Ag1 Ir1 Sc2 [Fm-3m] / r2SCAN / modulus of rigidity 40.1 GPa / elastic modulus 109 GPa / Poisson's coefficient ν 0.36 / ρ 9.02 g/cm3 / bulk modulus B 132 GPa / Ranganathan–Ostoja-Starzewski anisotropy index 0.43
Ni2 O6 Sb1 Tl1 [R3] / HSE06, on the structure from r²SCAN+U, of the electrons alone, at long wavelengths / n (HSE06) 2.201 / Δn (HSE06) 0.048
Br2 Fr1 I1 [R-3m] / r²SCAN+rVV10 / m<sub>e</sub>* (∥ ab) 3.5 mₑ / effective mass of electrons along the crystallographic c axis 0.31 mₑ
MgLa on InP(110) / r²SCAN with HSE06 band edges (remark: this method failed its lab check) / p-type SBH 1.14 eV
Li1 Na4 O8 V3 [C2/m] / r²SCAN+U / magnetic moment 0.00 μB per atom
As1 Ca2 [I4/mmm], holes / r²SCAN + spin-orbit coupling (remark: The undoped crystal's own electrons and holes change the coefficient by 10 μV/K or more up to 10²¹ per cm³ at 300 K, up to 10²¹ at 600 K and up to 10²¹ at 900 K, and the second set's often at heavier doping and lower temperature too. Those values, of which some even have their sign reversed, hang on the overlap, and on giving electrons and holes the same relaxation time. r2SCAN can close a real gap. HSE06 gives these bands a gap of 0.39 eV) / maximum power factor divided by relaxation time at room temperature 4.4 ×10¹⁰ W/(m K² s) / maximum power factor divided by relaxation time at 600 K 5.7 ×10¹⁰ W/(m K² s) / maximum power factor divided by relaxation time at 900 K 3.7 ×10¹⁰ W/(m K² s)
Hg4 Mg1 S4 Se1 [P2<sub>1</sub>] / r²SCAN+rVV10 / calculated energy band gap 0.52 eV
Al2 Ga4 O9 [P-3c1] / HSE06 / calculated energy band gap 5.59 eV